At the r²SCAN level, BiPaSi2O8 [I-4m2] shows a principal EFG component Vzz at the Bi site of -0.99 ×10²¹ V/m², a ηQ(Bi) of 0.00, a Bi quadrupolar coupling magnitude of 10.1 MHz, a highest Bi NQR frequency of 1.68 MHz, a principal EFG component Vzz at the Pa site of -21.7 ×10²¹ V/m² and a ηQ(Pa) of 0.00.
According to r²SCAN, SrIrPtGa2 [P4/nmm] has a principal EFG component Vzz at the Sr site of -0.14 ×10²¹ V/m², a ηQ(Sr) of 0.00, a Sr quadrupolar coupling magnitude of 1.04 MHz and a highest Sr NQR frequency of 0.174 MHz.
At the r²SCAN+U level, CaVF5 [#14] shows a principal EFG component Vzz at the Ca site of -2.04 ×10²¹ V/m², a ηQ(Ca) of 0.51, a Ca quadrupolar coupling magnitude of 2.01 MHz, a highest Ca NQR frequency of 0.420 MHz, a principal EFG component Vzz at the V site of -7.54 ×10²¹ V/m² and a ηQ(V) of 0.12.
At the r²SCAN+U level, CoP4O12 [P21] shows a principal EFG component Vzz at the Co site of 18.8 ×10²¹ V/m², a ηQ(Co) of 0.03, a Co quadrupolar coupling magnitude of 191 MHz and a highest Co NQR frequency of 40.8 MHz.
According to r²SCAN, NaNbF5 [#15] has a principal EFG component Vzz at the Na site of -0.61 ×10²¹ V/m², a ηQ(Na) of 0.86, a Na quadrupolar coupling magnitude of 1.53 MHz, a highest Na NQR frequency of 0.855 MHz, a principal EFG component Vzz at the Nb site of -11.2 ×10²¹ V/m² and a ηQ(Nb) of 0.42.
According to r²SCAN, BaMgO2 [#63] has a principal EFG component Vzz at the Ba site of 5.58 ×10²¹ V/m², a ηQ(Ba) of 0.64, a Ba quadrupolar coupling magnitude of 31.8 MHz, a highest Ba NQR frequency of 17.0 MHz, a principal EFG component Vzz at the Mg site of -0.43 ×10²¹ V/m² and a ηQ(Mg) of 0.19.
According to r²SCAN, Mg3In12Bi [#123] has a principal EFG component Vzz at the Bi site of 13.9 ×10²¹ V/m², a ηQ(Bi) of 0.00, a Bi quadrupolar coupling magnitude of 141 MHz and a highest Bi NQR frequency of 23.6 MHz.
At the r²SCAN level, Li4Pr3Ge4 [#71] shows a principal EFG component Vzz at the Li site of 0.05 ×10²¹ V/m², a ηQ(Li) of 0.43, a Li quadrupolar coupling magnitude of 0.050 MHz and a highest Li NQR frequency of 0.026 MHz.